Computed values

[r2SCAN meta-GGA] Cs4AuLiAs2 (space group #12) (remark: doubtful): hole effective mass (harmonic mean over directions) = 1.391 m₀
[r2SCAN meta-GGA] Sr2AgZn6Al (space group #12): worst-axis ρ0λ = 35.9 ×10⁻¹⁶ Ω m²
[r2SCAN meta-GGA] ZnPtSbO6 (space group #163): average atomic basin volume of zinc from Bader analysis = 9.2 Å³, average atomic basin volume of platinum from Bader analysis = 11.8 Å³, average atomic basin volume of antimony from Bader analysis = 9.2 Å³, average atomic basin volume of oxygen from Bader analysis = 11.9 Å³
[r2SCAN+rVV10] GdAlO3(100)/SrO2(001), lattice match 2: ideal work of separation = 0.964 J m-2, minimum distance across the interface d_min = 2.25 angstrom, potential step due to the interface dipole = 1.09 eV
[r2SCAN meta-GGA] U5Re3C8 (space group #127): average imaginary part of the interband relative permittivity (800–2500 nm) = 36
[r2SCAN meta-GGA] ScTi2Cu4(0 0 1) (space group #139), terminated by Sc over Cu: vacuum work function = 3.54 eV
[r2SCAN meta-GGA] Cu2(OH)3Cl (space group #12): closest O–H contact distance = 0.98 angstrom, closest Cu–O contact distance = 1.95 angstrom, closest H–Cl contact distance = 2.09 angstrom
[r2SCAN meta-GGA] Ba4BiSbO8 (space group Cmmm): ρ = 6.76 g/cm³
[r2SCAN+U+rVV10] ordered W0.5Mo0.5O3 (space group #14): ΔEf = -1.98 eV per atom
[r2SCAN+rVV10] C12H6F2N2O4Zn (space group Fdd2): theoretical Eg^dir = 3.23 eV
[r2SCAN meta-GGA] PbGe2F6 (space group #12): hole effective mass (harmonic mean over directions) = 1.424 m₀
[r2SCAN meta-GGA] Sc2Ti4In3C3 (space group #15): In 5p electron count per atom (filled states) = 2.4, mean energy of the filled indium 5p states measured from the Fermi level = -2.67 eV, C 2p electron count per atom (filled states) = 3.4, mean energy of the filled carbon 2p states measured from the Fermi level = -3.06 eV
[r2SCAN+U] FrMnF4·2H2O (space group #15): total magnetic moment per atom = 0.33 Bohr magnetons per atom
[r2SCAN and r2SCAN+rVV10] TeSe4 (space group #9) (remark: signs depend on the cell's orientation): Pockels coefficient r21 = -4.66 pm/V, Pockels coefficient r51 = -4.60 pm/V, Pockels coefficient r23 = 3.96 pm/V, Pockels coefficient r42 = 3.15 pm/V
[r2SCAN meta-GGA] BaAg6Sn4 (space group #187): absorption cross section per particle volume (C_abs/V) for a small sphere immersed in water, 400 to 700 nm = 21 μm²/μm³, absorption cross section per particle volume (C_abs/V) for a small sphere immersed in water, 700 to 1350 nm = 3.6 μm²/μm³
[r2SCAN with HSE06 band edges] largely disordered HfNi deposited on HfO2, interfacial oxygen 2 nm⁻² (remark: a learned potential made the glass; doubtful): Schottky barrier height for holes = 4.323 eV
[HSEsol] SrGeV2O8 (space group #147): theoretical min. direct gap = 4.795 eV
[r2SCAN meta-GGA] Ni5Te4 (space group I4/m): Drude plasma frequency = 3.50 eV, vF,rms = 3.50 ×10⁵ m/s, λ × ρ0 = 15.1 ×10⁻¹⁶ Ω m², smallest principal plasma frequency = 3.04 eV, largest principal plasma frequency = 4.27 eV, resistivity–mean free path product along the best axis = 10.5 ×10⁻¹⁶ Ω m²
[HSE06 hybrid DFT] Ag2HgSiSe4(1 0 0) (space group #121), thickness t = 8.8 Å: theoretical band gap = 0.95 eV
[r2SCAN+rVV10] RbAuThS3 (space group #63): me* = 0.50 m₀
[r2SCAN with HSE06 band edges] BeSb deposited on Al2O3 (remark: a learned potential made the glass; doubtful): Schottky barrier height for holes = 4.47 eV
[r2SCAN+U+rVV10 shifted to the HSE06 gap] NaSn2VCl8 (space group P2/m): principal refractive index at 589 nm (30° from a) = 2.10, refractive index n along [010] at λ = 589 nm = 2.11, principal index of refraction at λ = 589 nm with vibration direction 27° from c = 2.25
[rVV10] HfSeTe (space group #156), at 1.5 gigapascals: atomic volume = 27.4 Å³ per atom
[r2SCAN+rVV10] Ag2BeSnSe4 (space group I-4): per-axis rms displacement of Ag atoms from equilibrium at 0 K = 0.055 angstrom, per-axis rms displacement of Be atoms from equilibrium at 0 K = 0.072 angstrom, per-axis rms displacement of Sn atoms from equilibrium at 0 K = 0.040 angstrom, per-axis rms displacement of Se atoms from equilibrium at 0 K = 0.046 angstrom
[r2SCAN+SOC] ZrOSe (space group #198), CB electrons: peak thermoelectric power factor per relaxation time at 300 K = 19 ×10¹⁰ W/(m K² s), peak thermoelectric power factor per relaxation time at 600 K = 40 ×10¹⁰ W/(m K² s), peak thermoelectric power factor per relaxation time at 900 K = 50 ×10¹⁰ W/(m K² s)
[r2SCAN meta-GGA] LiNbO3-type ZnTiO3 (space group #161), T = 600 K: cutoff frequency for 50% of the phonon heat transport = 71 cm-1, cutoff frequency for 90% of the phonon heat transport = 307 cm-1
[r2SCAN meta-GGA] Ag2ScTi2S6 (space group #162): Drude plasma frequency = 1.40 eV, vF,rms = 1.80 ×10⁵ m/s, λ × ρ0 = 47.3 ×10⁻¹⁶ Ω m², smallest principal plasma frequency = 0.55 eV, largest principal plasma frequency = 1.67 eV, resistivity–mean free path product along the best axis = 33.1 ×10⁻¹⁶ Ω m²
[r2SCAN with HSE06 band edges] Sr3P6O6N8 (space group #147), O_i: double acceptor level (-/2-) above Ev = 1.79 eV, double acceptor level (-/2-) below Ec = 4.22 eV
[r2SCAN meta-GGA] SrRhGa (space group #129): principal EFG component Vzz at the Sr site = -2.74 ×10²¹ V/m², asymmetry parameter η of the Sr EFG tensor = 0.00, magnitude of CQ(Sr) = 20.2 MHz, frequency of the uppermost Sr NQR line = 3.37 MHz, principal EFG component Vzz at the Rh site = 6.91 ×10²¹ V/m², asymmetry parameter η of the Rh EFG tensor = 0.00
[r2SCAN meta-GGA] WRh3(10-10) (space group #194), terminated by 2 Rh over WRh: mean tensile surface stress (τ11 + τ22)/2 = 2.4 N/m
[r2SCAN+U] Sr2FeSnO6 (space group #123): atomic volume = 12.5 Å³ per atom
[HSE06 hybrid DFT] C18H18ClNO (space group #2): theoretical Eg^dir = 3.86 eV, theoretical fundamental gap including spin–orbit effects = 3.84 eV